{"compound": "ruarsite (RuAsS)", "system": "(001) slab", "method": "r²SCAN", "γ_surf [J/m^2]": 1.25}
{"compound": "Ge4SiSe6(110) slab", "space_group": "#9", "method": "r²SCAN+rVV10", "γ_surf [J/m^2]": 0.31}